| Compound | Theory | Remark | Result |
|---|---|---|---|
| amorphous S$_{44}$Te$_{35}$Ge$_{21}$ | r2SCAN+rVV10 | a learned potential made the glass; the alloy has partly unmixed; this method failed its lab check; its conductivities tend to be low | Allen–Feldman κ at 600 K 0.152 W/(m K) |
| amorphous Hf39Zr27La26Al8 oxynitride with 42% N | r2SCAN+rVV10 | a learned potential made the glass; this method failed its lab check; its conductivities tend to be low | Allen–Feldman κ at 600 K 0.862 W/(m K) |
| amorphous C$_{0.8}$Si$_{0.2}$ (3.013 g/cc) | r2SCAN+rVV10 | a learned potential made the glass; this method failed its lab check; its conductivities tend to be low | Allen–Feldman κ at 600 K 1.91 W/(m K) |
| amorphous Si76Al24 oxynitride with 16% N | r2SCAN+rVV10 | a learned potential made the glass; this method failed its lab check; its conductivities tend to be low | Allen–Feldman κ at 600 K 1.26 W/(m K) |
| amorphous ZnO-Al$_2$O$_3$-SiO$_2$-SnO$_2$ (molar ratio 62.6:9.9:19.8:7.7) | r2SCAN+rVV10 | a learned potential made the glass; this method failed its lab check; its conductivities tend to be low | Allen–Feldman κ at 600 K 0.859 W/(m K) |
| amorphous La59Si41 oxide | r2SCAN+rVV10 | a learned potential made the glass; this method failed its lab check; its conductivities tend to be low | Allen–Feldman κ at 100 K 0.370 W/(m K); Allen–Feldman κ at 150 K 0.476 W/(m K); Allen–Feldman κ at 200 K 0.547 W/(m K); Allen–Feldman κ at 250 K 0.596 W/(m K); Allen–Feldman κ at 400 K 0.677 W/(m K); Allen–Feldman κ at 500 K 0.703 W/(m K) |
| amorphous C$_{94}$Si$_6$ (2.103 g/cc) | r2SCAN+rVV10 | a learned potential made the glass; this method failed its lab check; its conductivities tend to be low | Allen–Feldman κ at 100 K 0.414 W/(m K); Allen–Feldman κ at 150 K 0.726 W/(m K); Allen–Feldman κ at 200 K 1.02 W/(m K); Allen–Feldman κ at 250 K 1.27 W/(m K); Allen–Feldman κ at 400 K 1.78 W/(m K); Allen–Feldman κ at 500 K 1.98 W/(m K) |
| amorphous Si79Al21 oxynitride with 32% N | r2SCAN+rVV10 | a learned potential made the glass; this method failed its lab check; its conductivities tend to be low | Allen–Feldman κ at 100 K 0.454 W/(m K); Allen–Feldman κ at 150 K 0.689 W/(m K); Allen–Feldman κ at 200 K 0.862 W/(m K); Allen–Feldman κ at 250 K 0.990 W/(m K); Allen–Feldman κ at 400 K 1.22 W/(m K); Allen–Feldman κ at 500 K 1.30 W/(m K) |
| amorphous TiO$_2$-PbO-Nb$_2$O$_5$-SiO$_2$ (molar ratio 36.7:31.1:11.1:21.1) | r2SCAN+rVV10 | a learned potential made the glass; the cells have voids; this method failed its lab check; its conductivities tend to be low | Allen–Feldman κ at 100 K 0.321 W/(m K); Allen–Feldman κ at 150 K 0.440 W/(m K); Allen–Feldman κ at 200 K 0.526 W/(m K); Allen–Feldman κ at 250 K 0.588 W/(m K); Allen–Feldman κ at 400 K 0.695 W/(m K); Allen–Feldman κ at 500 K 0.730 W/(m K) |
| amorphous Ge11Te71Se18 | r2SCAN+rVV10 | a learned potential made the glass; this method failed its lab check; its conductivities tend to be low | Allen–Feldman κ at 600 K 0.129 W/(m K) |
| amorphous In$_2$O$_3$-Ga$_2$O$_3$-MgO-ZnO (molar ratio 41.2:26.9:20.2:11.8) | r2SCAN+rVV10 | a learned potential made the glass; this method failed its lab check; its conductivities tend to be low | Allen–Feldman κ at 100 K 0.443 W/(m K); Allen–Feldman κ at 150 K 0.588 W/(m K); Allen–Feldman κ at 200 K 0.688 W/(m K); Allen–Feldman κ at 250 K 0.756 W/(m K); Allen–Feldman κ at 400 K 0.861 W/(m K); Allen–Feldman κ at 500 K 0.891 W/(m K) |
| amorphous Te$_{50}$S$_{35}$Ge$_{15}$ | r2SCAN+rVV10 | a learned potential made the glass; the alloy has partly unmixed; this method failed its lab check; its conductivities tend to be low | Allen–Feldman κ at 100 K 0.129 W/(m K); Allen–Feldman κ at 150 K 0.136 W/(m K); Allen–Feldman κ at 200 K 0.140 W/(m K); Allen–Feldman κ at 250 K 0.142 W/(m K); Allen–Feldman κ at 400 K 0.144 W/(m K); Allen–Feldman κ at 500 K 0.145 W/(m K) |
| amorphous Bi$_2$O$_3$-Nb$_2$O$_5$ (molar ratio 59:41) | r2SCAN+rVV10 | a learned potential made the glass; this method failed its lab check; its conductivities tend to be low | Allen–Feldman κ at 100 K 0.303 W/(m K); Allen–Feldman κ at 150 K 0.406 W/(m K); Allen–Feldman κ at 200 K 0.482 W/(m K); Allen–Feldman κ at 250 K 0.537 W/(m K); Allen–Feldman κ at 400 K 0.625 W/(m K); Allen–Feldman κ at 500 K 0.653 W/(m K) |